Calculated properties

We ran r2SCAN+rVV10 on Tl3AlS3 (P21/c) and found that its per-atom electron population of the occupied Tl(6s) states is 1.8, its occupied Tl 6s band center relative to the valence band maximum is -4.26 eV, its per-atom electron population of the occupied Tl(6p) states is 1.0, its per-atom electron population of the occupied Al(3p) states is 1.7, its per-atom electron population of the occupied S(3p) states is 4.7 and its occupied S 3p band center relative to the valence band maximum is -2.13 eV. We ran r2SCAN on Zr<sub>2</sub>Zn<sub>2</sub>Ga (C2/m) and found that its per-atom electron population of the occupied Ga(4p) states is 3.0 and its centre of gravity of the occupied Ga 4p states with respect to the Fermi energy is -2.69 eV. We ran r2SCAN on Ho<sub>3</sub>Pt<sub>2</sub>Ga<sub>9</sub> (Immm) and found that its per-atom electron population of the occupied Ho(5d) states is 2.2, its centre of gravity of the occupied Ho 5d states with respect to the Fermi energy is -2.74 eV, its per-atom electron population of the occupied Pt(5d) states is 8.9, its centre of gravity of the occupied Pt 5d states with respect to the Fermi energy is -3.98 eV, its per-atom electron population of the occupied Ga(4s) states is 1.0 and its centre of gravity of the occupied Ga 4s states with respect to the Fermi energy is -7.13 eV. We ran r2SCAN on Hf<sub>5</sub>ZnBi<sub>3</sub> (P6<sub>3</sub>/mcm) and found that its per-atom electron population of the occupied Hf(5d) states is 3.4, its centre of gravity of the occupied Hf 5d states with respect to the Fermi energy is -2.21 eV, its per-atom electron population of the occupied Zn(3d) states is 9.9, its centre of gravity of the occupied Zn 3d states with respect to the Fermi energy is -7.49 eV, its per-atom electron population of the occupied Bi(6s) states is 1.5 and its centre of gravity of the occupied Bi 6s states with respect to the Fermi energy is -12.20 eV. We ran r2SCAN+rVV10 on Rb<sub>2</sub>AuAs (Cmcm) and found that its per-atom electron population of the occupied Rb(4p) states is 6.0, its occupied Rb 4p band center relative to the valence band maximum is -12.27 eV, its per-atom electron population of the occupied Au(5d) states is 9.7, its occupied Au 5d band center relative to the valence band maximum is -3.84 eV, its per-atom electron population of the occupied As(4s) states is 1.8 and its occupied As 4s band center relative to the valence band maximum is -9.98 eV. We ran r2SCAN+rVV10 on C<sub>2</sub>H<sub>4</sub>CdN<sub>8</sub>O<sub>2</sub> (P-1) and found that its per-atom electron population of the occupied N(2p) states is 3.3, its occupied N 2p band center relative to the valence band maximum is -4.06 eV, its per-atom electron population of the occupied H(1s) states is 0.4 and its occupied H 1s band center relative to the valence band maximum is -7.14 eV. We ran r2SCAN on ZrPd8Bi2 (P-1) and found that its per-atom electron population of the occupied Zr(4d) states is 2.8, its centre of gravity of the occupied Zr 4d states with respect to the Fermi energy is -3.07 eV, its per-atom electron population of the occupied Pd(4d) states is 9.3, its centre of gravity of the occupied Pd 4d states with respect to the Fermi energy is -2.88 eV, its per-atom electron population of the occupied Bi(6s) states is 1.7 and its centre of gravity of the occupied Bi 6s states with respect to the Fermi energy is -11.44 eV. When langasite-type La<sub>3</sub>Zn<sub>3</sub>Ge<sub>2</sub>SbO<sub>14</sub> is calculated with r2SCAN, the per-atom electron population of the occupied La(5d) states is 1.1, the occupied La 5d band center relative to the valence band maximum is -2.69 eV, the per-atom electron population of the occupied La(4f) states is 0.2, the occupied La 4f band center relative to the valence band maximum is -1.83 eV, the per-atom electron population of the occupied Zn(3d) states is 9.9 and the occupied Zn 3d band center relative to the valence band maximum is -3.86 eV. When Ba<sub>2</sub>Pd<sub>6</sub>SnSb (C2/m) is calculated with r2SCAN, the per-atom electron population of the occupied Sn(5p) states is 2.9, the centre of gravity of the occupied Sn 5p states with respect to the Fermi energy is -2.86 eV, the per-atom electron population of the occupied Sb(5s) states is 1.6, the centre of gravity of the occupied Sb 5s states with respect to the Fermi energy is -10.10 eV, the per-atom electron population of the occupied Sb(5p) states is 3.8 and the centre of gravity of the occupied Sb 5p states with respect to the Fermi energy is -3.29 eV. When filled skutterudite LaCo<sub>4</sub>P<sub>12</sub> is calculated with r2SCAN, the per-atom electron population of the occupied La(5d) states is 2.3, the centre of gravity of the occupied La 5d states with respect to the Fermi energy is -5.82 eV, the per-atom electron population of the occupied La(4f) states is 0.4, the centre of gravity of the occupied La 4f states with respect to the Fermi energy is -2.81 eV, the per-atom electron population of the occupied Co(3d) states is 7.9 and the centre of gravity of the occupied Co 3d states with respect to the Fermi energy is -3.07 eV. We ran r2SCAN on RbCu4Se3 (P4/mmm) and found that its per-atom electron population of the occupied Rb(4p) states is 6.0, its centre of gravity of the occupied Rb 4p states with respect to the Fermi energy is -11.66 eV, its per-atom electron population of the occupied Cu(3d) states is 9.8, its centre of gravity of the occupied Cu 3d states with respect to the Fermi energy is -2.26 eV, its per-atom electron population of the occupied Se(4p) states is 5.0 and its centre of gravity of the occupied Se 4p states with respect to the Fermi energy is -3.70 eV. We ran r2SCAN on CeOs<sub>4</sub>B<sub>4</sub> (P4<sub>2</sub>/n) and found that its per-atom electron population of the occupied B(2p) states is 2.5 and its occupied B 2p band center relative to the valence band maximum is -4.71 eV. We ran r2SCAN+rVV10 on Tl<sub>2</sub>TeI<sub>4</sub>Cl<sub>2</sub> (C2/m) and found that its per-atom electron population of the occupied I(5p) states is 5.2, its occupied I 5p band center relative to the valence band maximum is -1.42 eV, its per-atom electron population of the occupied Cl(3p) states is 5.4 and its occupied Cl 3p band center relative to the valence band maximum is -2.47 eV. When ordered Ba<sub>0.5</sub>Ca<sub>0.5</sub>CuAs (P-3m1) is calculated with r2SCAN, the per-atom electron population of the occupied As(4p) states is 4.7 and the centre of gravity of the occupied As 4p states with respect to the Fermi energy is -3.09 eV. We ran r2SCAN on CaLaCo<sub>4</sub>B<sub>4</sub> (P4/mmm) and found that its per-atom electron population of the occupied La(5d) states is 2.1, its centre of gravity of the occupied La 5d states with respect to the Fermi energy is -2.98 eV, its per-atom electron population of the occupied La(4f) states is 0.2, its centre of gravity of the occupied La 4f states with respect to the Fermi energy is -2.16 eV, its per-atom electron population of the occupied Co(3d) states is 7.9 and its centre of gravity of the occupied Co 3d states with respect to the Fermi energy is -2.38 eV. When Y<sub>2</sub>PdAu<sub>3</sub>Ga<sub>4</sub> (P-4m2) is calculated with r2SCAN, the per-atom electron population of the occupied Ga(4s) states is 1.2, the centre of gravity of the occupied Ga 4s states with respect to the Fermi energy is -6.93 eV, the per-atom electron population of the occupied Ga(4p) states is 2.4 and the centre of gravity of the occupied Ga 4p states with respect to the Fermi energy is -3.35 eV. When AuSn<sub>3</sub>Se<sub>4</sub> (I4/mmm) is calculated with r2SCAN+rVV10, the per-atom electron population of the occupied Au(5d) states is 9.7, the centre of gravity of the occupied Au 5d states with respect to the Fermi energy is -3.62 eV, the per-atom electron population of the occupied Sn(5s) states is 1.8, the centre of gravity of the occupied Sn 5s states with respect to the Fermi energy is -6.29 eV, the per-atom electron population of the occupied Sn(5p) states is 1.8 and the per-atom electron population of the occupied Se(4p) states is 4.5. We ran r2SCAN on CuMnCrSe<sub>4</sub> (Imma) and found that its per-atom electron population of the occupied Cu(3d) states is 9.7, its centre of gravity of the occupied Cu 3d states with respect to the Fermi energy is -2.38 eV, its per-atom electron population of the occupied Mn(3d) states is 5.3, its centre of gravity of the occupied Mn 3d states with respect to the Fermi energy is -3.58 eV, its per-atom electron population of the occupied Cr(3d) states is 4.7 and its centre of gravity of the occupied Cr 3d states with respect to the Fermi energy is -2.36 eV. We ran r2SCAN on Ca<sub>2</sub>PdInO<sub>6</sub> (P2<sub>1</sub>/c) and found that its per-atom electron population of the occupied O(2p) states is 5.0 and its centre of gravity of the occupied O 2p states with respect to the Fermi energy is -2.01 eV. When SrCa<sub>3</sub>Co (P2<sub>1</sub>/m) is calculated with r2SCAN, the per-atom electron population of the occupied Co(3d) states is 7.9 and the centre of gravity of the occupied Co 3d states with respect to the Fermi energy is -2.21 eV. When Ag<sub>2</sub>MnGeTe<sub>4</sub> (Pmn2<sub>1</sub>) is calculated with r2SCAN+rVV10, the per-atom electron population of the occupied Ge(4p) states is 2.4, the per-atom electron population of the occupied Te(5s) states is 1.8, the occupied Te 5s band center relative to the valence band maximum is -11.38 eV, the per-atom electron population of the occupied Te(5p) states is 4.6 and the occupied Te 5p band center relative to the valence band maximum is -2.80 eV. We ran r2SCAN on La<sub>3</sub>Au<sub>2</sub>In<sub>9</sub> (Immm) and found that its per-atom electron population of the occupied La(5d) states is 2.2, its centre of gravity of the occupied La 5d states with respect to the Fermi energy is -2.09 eV, its per-atom electron population of the occupied La(4f) states is 0.1, its centre of gravity of the occupied La 4f states with respect to the Fermi energy is -1.54 eV, its per-atom electron population of the occupied Au(5d) states is 9.6 and its centre of gravity of the occupied Au 5d states with respect to the Fermi energy is -4.94 eV. We ran r2SCAN on Zr<sub>3</sub>GeC<sub>2</sub> (P6<sub>3</sub>/mmc) and found that its per-atom electron population of the occupied Zr(4d) states is 2.9, its per-atom electron population of the occupied Ge(4s) states is 1.5, its centre of gravity of the occupied Ge 4s states with respect to the Fermi energy is -8.67 eV, its per-atom electron population of the occupied Ge(4p) states is 2.8, its centre of gravity of the occupied Ge 4p states with respect to the Fermi energy is -2.71 eV and its per-atom electron population of the occupied C(2p) states is 3.3. When Rb<sub>2</sub>PuF<sub>5</sub> (Pnma) is calculated with r2SCAN+U, the per-atom electron population of the occupied F(2p) states is 5.6 and the occupied F 2p band center relative to the valence band maximum is -4.94 eV.